First-principles data

When the (10-10) facet of hexagonal MgCu2Be3 (P6/mmm, No. 191) (sites: 1) is calculated with RPA, on RPBE's structures, the E_ads(Cl) from the RPA is -2.19 eV, the adsorption energy of OH in the random phase approximation is -1.97 eV and the RPA adsorption energy of Cl relative to that of OH is -0.23 eV.